First-principles data

crystal, space group, system, functional, strain energy [meV per atom], "uniaxial stress (+ tensile, − compressive) [GPa]"
Sr2RuFeO6, C2/m, -0.5% uniaxial strain along [100], PET-OMat-S (machine-learned potential), 0.180, -0.965